First-principles data

compound & symmetry & functional & result \\
\hline
Ba3(BO3)P & No. 194 & r²SCAN & unit cell volume 358.6 Å³; number of atoms in the cell 16 \\
SrTa3Ir2PtCuSn4 & R3m & r²SCAN & unit cell volume (hexagonal axes, 36 atoms) 769.7 Å³ \\
Pb2CdH6 & No. 139 & PBEsol & unit-cell volume (Z = 2) 218.0 Å³; volume per atom 12.11 Å³ \\
TaOsSi & Ima2 & PBE & unit-cell volume (Z = 12) 537.8 Å³; volume per atom 14.94 Å³ \\
TiAuIn & No. 194 & TM & unit-cell volume (Z = 2) 109.0 Å³ \\
Ti2RuNiBi2 & No. 122 & PBEsol & volume of the unit cell 455.1 Å³; number of atoms in the cell 24; volume per atom 18.96 Å³ \\
Tl3SnS4 & No. 217 & r²SCAN & cell volume V (16 atoms) 424.5 Å³ \\
Nb3Zr2N5 & No. 166 & LDA & unit cell volume (hexagonal axes) 324.5 Å³; number of formula units Z 3 \\
CsVCl6 & No. 148 & AM05 & volume of the conventional unit cell (hexagonal axes) 738.4 Å³; number of formula units Z 3; volume per atom 30.77 Å³ \\
VNb3P4 & No. 25 & PBE & unit-cell volume 123.6 Å³; number of atoms in the cell 8 \\
PbSiGe2 & No. 156 & MACE-MPA-0 (machine-learned potential) & unit cell volume (Z = 1) 107.6 Å³; volume per atom 26.90 Å³ \\
Hf2SnSb3 & No. 115 & PBEsol & unit cell volume 138.9 Å³; number of formula units Z 1 \\
ZrWB4 & P-6m2 & PET-OMat-S (machine-learned potential) & unit cell volume 121.3 Å³; number of formula units Z 2; volume per atom 10.11 Å³ \\
MoPt2-type VPt2 & Immm & B3LYP & unit cell volume (6 atoms) 92.76 Å³ \\
double perovskite Ba2MnMoO6 & No. 225 & MS2 & volume of the unit cell (Z = 4) 544.3 Å³ \\
VNi3Se4 & P-42m & PET-OMat-S (machine-learned potential) & cell volume (Z = 1) 156.2 Å³ \\
ordered GaP0.5As0.5 & No. 115 & GFN1-xTB (tight binding) & cell volume 186.0 Å³; number of atoms in the cell 8; volume per atom 23.25 Å³ \\
LuB3O6 & C2 & PBE & volume of the unit cell 252.7 Å³; number of atoms in the cell 20 \\
SrCa2YRh & No. 123 & r²SCAN & unit cell volume (Z = 1) 175.6 Å³ \\
TiVInC & No. 186 & MACE-MPA-0 (machine-learned potential) & cell volume V (8 atoms) 114.7 Å³; volume per atom 14.34 Å³ \\
PrAlO3 & R-3c & PBEsol, at 300 K with vibrations, on the crystal relaxed again in that & unit cell volume (hexagonal axes, 30 atoms) 324.3 Å³ \\
wurtzite cadmium telluride & - & Stillinger-Weber (force field) & cell volume V (Z = 2) 135.9 Å³ \\
Al5InP4As2 & No. 8 & PBE & unit cell volume (Z = 2) 542.4 Å³; volume per atom 22.60 Å³ \\
Ti2Ga & No. 194 & revPBE+D3 & unit cell volume 90.78 Å³; number of atoms in the cell 6 \\
SnBi & No. 160 & r2SCAN+rVV10 & cell volume (hexagonal axes) 441.6 Å³; number of atoms in the cell 12 \\
HfSi4C5 & R3m & PBE & unit-cell volume (hexagonal axes) 346.3 Å³; number of formula units Z 3 \\
Ag12Sn2BiSb & No. 139 & PBEsol & cell volume V (Z = 2) 595.8 Å³ \\
Ni3Pb4 & No. 12 & PBEsol & cell volume (Z = 2) 273.7 Å³ \\
WSnS2Se2 & P-6m2 & r2SCAN+D3(BJ) & unit cell volume 128.6 Å³; number of atoms in the cell 6 \\
InAlB2Sb4 & Pmm2 & PBEsol & volume of the conventional unit cell 193.9 Å³; number of formula units Z 1; volume per atom 24.23 Å³ \\
HfZrTiO6 & P3m1 & SevenNet-0 (machine-learned potential) & unit-cell volume (9 atoms) 95.20 Å³ \\
ZrIr2Cu & No. 123 & r²SCAN & unit cell volume 60.12 Å³; number of formula units Z 1; volume per atom 15.03 Å³ \\